Calculated properties

Crystal & Symmetry & Method & Result \\
\hline
LiCuGa2Se3S & Cm & DFT-PBEsol & cell volume V 337.7 Å³; number of formula units Z 2 \\
VAu4 & I4/m & DFT-PBE & cell volume V (10 atoms) 171.7 Å³ \\
Sc2Ge2Se2S3 & P3m1 & rev-vdW-DF2 & cell volume V 195.5 Å³; number of atoms in the cell 9 \\
TlAgZn7Be7S16 & Cm & r²SCANh & cell volume V (Z = 2) 1144 Å³ \\
CdZn3O4 & Pm & BLYP & cell volume V 110.6 Å³; number of atoms in the cell 8 \\
VSn2 & P6222 & DFT-PBEsol & cell volume V (9 atoms) 171.4 Å³ \\
RbAg2InBr6 & R3 & r²SCAN+rVV10 & cell volume V (hexagonal axes) 907.2 Å³; number of atoms in the cell 30 \\
hcp Y & P63/mmc & PET-OMat-S (machine-learned potential) & cell volume V 65.71 Å³; number of atoms in the cell 2 \\
NiAs-type FeSb & P63/mmc & DFT (r2SCAN) & cell volume V (Z = 2) 73.84 Å³; volume per atom 18.46 Å³ \\
Gd2MnC2Br & Amm2 & DFT-PBE & cell volume V (Z = 2) 222.0 Å³ \\
In2AlN2As & Cm & DFT (LDA) & cell volume V 409.4 Å³; number of formula units Z 4 \\
MgCuGa & P-62m & DFT (r2SCAN) & cell volume V (9 atoms) 143.4 Å³; volume per atom 15.93 Å³ \\
Ni9Rh4In3 & P-43m & DFT (r2SCAN) & cell volume V (Z = 1) 212.0 Å³ \\
Ca3N2 & C2/m & HSEsol & cell volume V (30 atoms) 500.8 Å³; volume per atom 16.69 Å³ \\
Sr2Pd2Al & Fdd2 & DFT (r2SCAN) & cell volume V 989.0 Å³; number of formula units Z 8 \\
Li2Ca4ZnCd & R-3m & PET-MAD-S 1.6 (machine-learned potential) & cell volume V (hexagonal axes, 24 atoms) 662.9 Å³ \\